Computed values

intermetallic AuNiSn2 (P3m1)
functional: r²SCAN
volume of the conventional unit cell: 236.1 Å³
number of formula units Z: 3

strontium calcium oxide Sr4CaO5 (I4/m)
functional: r²SCAN
cell volume: 330.0 Å³
number of formula units Z: 2